Computed values

Calculations on the Co-Rh compound CoRh3 (Pm-3m, cubic) with DFT (r2SCAN) yield a mass per unit volume of 11.49 g/cm³, an E_coh of 5.24 eV per atom and a density of states at the Fermi level of 0.98 per eV per atom. Calculations on gadolinium thallium nitride (Gd3TlN) (Pm-3m, cubic) with DFT (r2SCAN) yield a mass per unit volume of 9.91 g/cm³, an E_hull (compound itself excluded from the hull) of -67 meV/atom, an E_coh of 4.80 eV per atom and a density of states at the Fermi level of 0.30 per eV per atom. Calculations on K2RuS2 (Immm) with r2SCAN+rVV10 yield a mass per unit volume of 3.33 g/cm³ and an E_coh of 3.76 eV per atom. With DFT (r2SCAN), we obtain for potassium sodium titanium oxide (KNaTi2O5) (Cm, monoclinic) a mass per unit volume of 2.96 g/cm³, an E_hull (compound itself excluded from the hull) of 39 meV/atom and an E_coh of 5.71 eV per atom.